Boltzmann equation in the hybrid HSE06 gives monoclinic Sn₂Cd₂Sb₃P (No. 5) (remark: k-mesh untested) a κL,max/κL,min at 300 K (HSE06, BTE) of 1.09, a lowest directional lattice thermal conductivity at 300 K from the Boltzmann transport equation with HSE06 of 4.65 W/(m·K) and a directionally averaged HSE06 κL at 300 K of 4.9 W/(m·K).

rVV10 gives rhombohedral GeIn₂S₂Te₂ (No. 160) (on the lattice of SnIn2S2Te2) a density of states within about 0.2 eV of the Fermi energy of 0.296 states/eV per atom.

Boltzmann equation in the hybrid HSE06 gives Ruddlesden-Popper Ba2ZrO4 (I4/mmm) (temperature: 300) an average κL at 300 K (HSE06, BTE) of 3.23 W/(m·K), a lowest directional lattice thermal conductivity at 300 K from the Boltzmann transport equation with HSE06 of 2.62 W/(m·K), a κL,max/κL,min at 300 K (HSE06, BTE) of 1.35, an average phonon linewidth-to-frequency ratio at 300 K from the Boltzmann transport equation with HSE06 of 5.27 % and a coherence fraction κC/κL at 300 K (HSE06, BTE) of 9.93 %.

In the lab, V2NaO5 (α', Pmn21) shows a density of 3.47 g/cm³ (X-ray density from lattice constants). DFT (r2SCAN) predicts that alpha′-V₂NaO₅ has a mass density of 3.50 g/cc, an energy above the lowest-energy combination of other phases of -17 meV per atom and an E_coh per atom of 5.65 eV per atom.

HSE06 with spin–orbit coupling predicts that holes in NaMgBO3 (C2/c) has a Seebeck coefficient (1e+18 cm⁻³ doping, 300 K) of 627 uV/K, a Seebeck coefficient (1e+19 cm⁻³ doping, 300 K) of 430 uV/K, a Seebeck coefficient (1e+20 cm⁻³ doping, 300 K) of 238 uV/K and a Seebeck coefficient (1e+21 cm⁻³ doping, 300 K) of 90 uV/K.

DFT (r2SCAN) gives 2H-NbLiS₂ (No. 194) a Li RMS displacement per axis at 298 K of 0.128 Å, a Nb RMS displacement per axis at 298 K of 0.059 Å and a S RMS displacement per axis at 298 K of 0.070 Å.

DFT (r2SCAN) gives Zn2V2O7 (P-1) an electron DOS mass mde of 9.1 m_e, a NC (300 K) of 6.9e+20 cm⁻³, a ΔE to next CB of 0.01 eV, an effective mass of a hole (m*h) of 3.8 m_e, a valence band DOS mass of 5.2 m_e and a valence band effective density of states Nv at 300 K of 3e+20 cm⁻³.

DFT (r2SCAN) gives rhombohedral Ga₂EuAs₂O₇ (No. 155) a formation enthalpy of -1.98 eV per atom.